Simulation summary

According to DFT-r2SCAN, Mg2SbN (P2/m) has a net moment of 0.00 μB/formula unit.